Simulation summary

- VTe4 (P4/mcc): r2SCAN+rVV10 net moment 0.00 μB/formula unit
- MnFeS2 (P-4m2): TM (remark: doubtful) total spin moment per formula unit 0.98 μB